- strontium indium selenide SrIn2Se4 (Fddd), Sr_In defect, 32h site at (0.09, 0.0, 0.95), under the most favorable growth conditions for the defect: r2SCAN+rVV10 with HSE06 band edges (remark: further charges may be stable) defect formation energy ΔHD,q (q = 0, EF = EV) 1.80 eV, defect formation energy ΔHD,q (q = -1, EF = EV) 2.62 eV
- ZnIn2S4 (P-42m): r2SCAN energy spacing of the two uppermost valence bands 0.00 eV
- RbTlZn2Sb2 (P-3m1): r2SCAN electron effective mass m* 0.25 m₀
- MnFeS2 (P-4m2), at 600 K: r2SCAN+rVV10 v_median of heat carriers along the axis of largest κ 2.3 km/s, median τph (heat carriers, highest-κ direction) 7.1 ps
- MnPO4·H2O (C2/c): HSE06 magnitude of the largest Mn magnetic moment within atomic spheres 3.33 μB
- Y3Ir8Cu (R3m): r2SCAN worst-axis ρ0λ 17.1 ×10⁻¹⁶ Ω m²
- potassium sodium vanadium oxide KNa2VO4 (I-42m), pressure: 2.5 GPa: PBEsol εs 7
- LiMgGaO3 (Imm2): PBEsol calculated Eg 3.4 eV
- sodium zinc bromide Na2ZnBr4 (Pnma), start: r²SCAN: G0W0 from r2SCAN lowest direct r2SCAN+G0W0 bandgap 6.66 eV, difference between the direct and fundamental band gaps (G0W0 from r2SCAN) 0.00 eV
- Mn3Fe (P4/mmm): r2SCAN rigidity modulus 78 GPa, modulus of elasticity in tension 189 GPa
- ScPdAg intermetallic (Cmcm): r2SCAN plasma frequency 4.14 eV, √⟨v_F²⟩ 4.71 ×10⁵ m/s, resistivity–mean free path product (ρλ) 15.3 ×10⁻¹⁶ Ω m², lowest Drude plasma frequency 2.53 eV, largest principal plasma frequency 5.02 eV, product of bulk resistivity and mean free path (ρ0λ) along the optimal axis 10.1 ×10⁻¹⁶ Ω m²
- Zr2IrZn intermetallic (P2_1/m): r2SCAN optical absorption per unit volume of a small spherical particle in water between 400 and 700 nm 14 μm²/μm³, optical absorption per unit volume of a small spherical particle in water between 700 and 1350 nm 4.7 μm²/μm³
- Sc(TeO3)F (Pnna), N on O's site, site 8e at 0.05 0.16 0.35: r2SCAN with HSE06 band edges number of unpaired electrons in the +1 charge state 0.00, number of unpaired electrons in the 0 charge state 1, number of unpaired electrons in the -1 charge state 0.00
- Sc4CCl6 (Pbam): r2SCAN mean Bader basin volume V_Bader of Sc 10.3 Å3, mean Bader basin volume V_Bader of C 18.9 Å3, mean Bader basin volume V_Bader of Cl 28.2 Å3
- ordered Mg0.5Hg0.5I (R-3m): r2SCAN+rVV10 electron density-of-states effective mass 0.97 m₀, effective density of states at the conduction band edge at 300 K 2.4e+19 cm^-3, ΔE to next CB 0.67 eV, hole mass 1.4 m₀, DOS effective mass m*_DOS (holes) 3.8 m₀, effective density of states at the valence band edge at 300 K 1.9e+20 cm^-3
- C7H15NO10Zn (P-1): r2SCAN+rVV10 Vzz(N) -7.30 ×10²¹ V/m², asymmetry parameter of the electric field gradient at N 0.18, size of the N NMR quadrupolar coupling CQ 3.61 MHz, highest pure quadrupole resonance frequency of nitrogen 2.87 MHz, Vzz(Zn) -2.13 ×10²¹ V/m², asymmetry parameter of the electric field gradient at Zn 0.74